Simulation summary

Within r2SCAN meta-GGA, Fe₄Ir [I4/m, tetragonal] is found to have an energy above the convex hull of 5 meV/atom, a cohesive energy per atom of 5.29 eV per atom, a DOS at EF of 0.43 per eV per atom, a γ_bare of 5.10 mJ/(mol K²), a theoretical density of 11.09 g/cc and a ΔEf with SOC of -0.135 eV per atom.
RuIr₅ [Cmmm, orthorhombic] was studied in r2SCAN meta-GGA, where its energy above the convex hull equals 0.0 meV/atom, its cohesive energy per atom equals 7.02 eV per atom, its DOS at EF equals 0.76 per eV per atom, its γ_bare equals 10.68 mJ/(mol K²), its theoretical density equals 20.89 g/cc and its ΔEf with SOC equals -0.046 eV per atom.
Ni₂Pt₃Cu₄ [C2/m, monoclinic] was studied in r2SCAN meta-GGA, where its energy above the convex hull equals 48 meV/atom, its cohesive energy per atom equals 4.76 eV per atom, its DOS at EF equals 0.61 per eV per atom, its γ_bare equals 12.87 mJ/(mol K²), its theoretical density equals 13.88 g/cc and its ΔEf with SOC equals -0.091 eV per atom.
Within r2SCAN meta-GGA, Rh₃In [I4/mmm, tetragonal] is found to have an energy above the convex hull of 44 meV/atom, a cohesive energy per atom of 4.89 eV per atom, a DOS at EF of 0.79 per eV per atom, a γ_bare of 7.48 mJ/(mol K²) and a theoretical density of 11.67 g/cc.
Bi4As3Se [Pm] was studied in r2SCAN+rVV10, where its energy above the convex hull equals 58 meV/atom, its cohesive energy per atom equals 2.83 eV per atom, its DOS at EF equals 0.36 per eV per atom, its γ_bare equals 6.80 mJ/(mol K²), its theoretical density equals 8.55 g/cc and its ΔEf with SOC equals -0.029 eV per atom.
Y₂InGe [P2₁/m, monoclinic] was studied in r2SCAN meta-GGA, where its energy above the convex hull equals 49 meV/atom, its cohesive energy per atom equals 4.44 eV per atom, its DOS at EF equals 0.64 per eV per atom, its γ_bare equals 6.00 mJ/(mol K²) and its theoretical density equals 5.95 g/cc.
Within PBEsol+DMFT, SrCo₂Ga [Pmmn, orthorhombic] is found to have a γel of 66.40 mJ/(mol K²).
VRh₂Pt₃ [Fddd, orthorhombic] was studied in r2SCAN meta-GGA, where its energy above the convex hull equals 55 meV/atom, its cohesive energy per atom equals 5.76 eV per atom, its DOS at EF equals 1.05 per eV per atom, its γ_bare equals 14.82 mJ/(mol K²), its theoretical density equals 16.19 g/cc and its ΔEf with SOC equals -0.330 eV per atom.
Within r2SCAN meta-GGA, MgTi₂S₄ [C2/m, monoclinic] is found to have an energy above the convex hull of 35 meV/atom, a cohesive energy per atom of 4.89 eV per atom, a DOS at EF of 0.25 per eV per atom, a γ_bare of 4.13 mJ/(mol K²) and a theoretical density of 3.21 g/cc.
Sc₂Ni₂In [P4/mbm, tetragonal] was studied in r2SCAN, harmonic, at constant volume, where its harmonic heat capacity CV at 298 K (r2SCAN) equals 118.5 J/(mol K).
Ni5Si [Cmmm] was studied in r2SCAN meta-GGA, where its phonon contribution to the entropy (T = 50 K) equals 6.6 J/(mol K), its phonon contribution to the entropy (T = 100 K) equals 35.4 J/(mol K), its phonon contribution to the entropy (T = 200 K) equals 102.6 J/(mol K), its phonon contribution to the entropy (T = 298 K) equals 154.2 J/(mol K), its phonon contribution to the entropy (T = 600 K) equals 253.2 J/(mol K) and its phonon contribution to the entropy (T = 1000 K) equals 328.2 J/(mol K).
SrCaPd₂ [P4/mmm, tetragonal] was studied in r2SCAN meta-GGA, where its energy above the convex hull equals 49 meV/atom, its cohesive energy per atom equals 3.61 eV per atom, its DOS at EF equals 0.34 per eV per atom, its γ_bare equals 3.24 mJ/(mol K²) and its theoretical density equals 6.03 g/cc.